{"compound": "Y2ZrPt9", "space_group": "P4/mmm", "method": "DFT-r2SCAN", "ħω_p (intraband, unscreened) [eV]": 4.14, "unscreened plasma energy (minimum over polarisation directions) [eV]": 4.07, "energy of the lowest plasmon mode [eV]": 12.94, "solar energy absorption of an opaque layer [%]": 45, "visible light transmittance of a 10 nm film [%]": 10, "width of the photon-energy range with hyperbolic dispersion [eV]": 0.00}
{"compound": "CsI5", "space_group": "Cmcm", "method": "r2SCAN+rVV10", "electron occupation of the 5p subshell per cesium atom": 6.0, "DOS-weighted average of E − E_VBM over occupied Cs 5p states [eV]": -7.80, "electron occupation of the 5p subshell per iodine atom": 5.1, "DOS-weighted average of E − E_VBM over occupied I 5p states [eV]": -1.81}
{"compound": "HfTa2AlC2", "space_group": "P63/mmc", "method": "DFT-r2SCAN", "DOS at EF with SOC [per eV per atom]": 0.24, "cohesive energy with SOC [eV per atom]": 7.41}
{"compound": "SnPt3O8", "space_group": "C2/m", "method": "DFT (LDA)", "direction-averaged hole mass mh (harmonic mean) [m0]": 1.461, "ΔH_mix relative to PtO2 (Pnnm) and SnO2 (Pnnm) [meV per atom]": 22.53}
{"compound": "La5Ru3Ge2", "space_group": "I213", "method": "DFT-r2SCAN", "bulk elastic modulus [GPa]": 79}
{"compound": "Ti2AlN(0001) [P63/mmc] deposited on ScAl3C3(0001) [P63/mmc]", "method": "r2SCAN+rVV10", "remark": "this method failed a lab check: work of separation", "interfacial work of separation [J/m^2]": 1.61}
{"compound": "Sc4Pd2AuGa", "space_group": "R-3m", "method": "DFT-r2SCAN", "average net Bader charge per Sc atom [e]": 1.58, "average net Bader charge per Pd atom [e]": -1.63, "average net Bader charge per Au atom [e]": -1.85, "average net Bader charge per Ga atom [e]": -1.21}
{"compound": "TaOIBrCl", "space_group": "C2/m", "method": "r2SCAN+rVV10", "conduction-band effective mass at 15° from [101] [m0]": 1.9, "conduction-band effective mass at 4° from [10−1] [m0]": 4.5, "electron effective mass along b [m0]": 6.6}
{"compound": "LaSn2", "space_group": "Cmmm", "method": "DFT-r2SCAN", "La 5d PDOS at EF (states/eV/La atom)": 0.41, "La 4f PDOS at EF (states/eV/La atom)": 0.089, "Sn 5s PDOS at EF (states/eV/Sn atom)": 0.033, "Sn 5p PDOS at EF (states/eV/Sn atom)": 0.36}
{"compound": "CaV2O2F8", "space_group": "C2/m", "system": "valence-band holes", "method": "r2SCAN+SOC", "Seebeck coefficient α for a doping density of 1e+18/cm³ at 900 K [μV/K]": 864, "Seebeck coefficient α for a doping density of 1e+19/cm³ at 900 K [μV/K]": 666, "Seebeck coefficient α for a doping density of 1e+20/cm³ at 900 K [μV/K]": 468, "Seebeck coefficient α for a doping density of 1e+21/cm³ at 900 K [μV/K]": 270}
{"compound": "Cs2Zn3F8", "space_group": "C2/m", "method": "DFT-HSE06", "computed smallest direct band-gap energy Eg,dir [eV]": 6.71, "computed band gap in the presence of spin-orbit coupling [eV]": 6.48, "volumetric mass density [g/cc]": 4.36, "decomposition energy (negative if stable) [meV per atom]": 16}
{"compound": "BaSrMgZn", "space_group": "P4mm", "method": "DFT-r2SCAN", "density of states at the Fermi energy [per eV per atom]": 0.68}